* Er5HgTl3 [P63/mcm], (0001) surface: r2SCAN specific surface energy 1.14 J m-2